First-principles data

r²SCAN+rVV10 run on C6H10N6O4 [P-1] finished: formation energy = -0.52 eV per atom
r²SCAN run on (105)-oriented La3As2Se surface [Immm] finished: surface energy = 0.78 J/m²
r²SCAN+U run on CaNiPt3O8 [R-3m] finished: electron density of states mass = 6.2 m_e, effective density of conduction states at 300 K = 3.9e+20 per cm³, distance to the next conduction band of its spin = 0.00 eV, hole mass = 4.4 m_e, hole density of states mass = 8.1 m_e, effective density of valence states at 300 K = 5.7e+20 per cm³
HSE run on (101)-oriented Ba3Zr2Se7 surface [I4/mmm], terminated by a half-occupied layer of Ba over Se, from the bulk band edges finished: surface electron affinity = 3.83 eV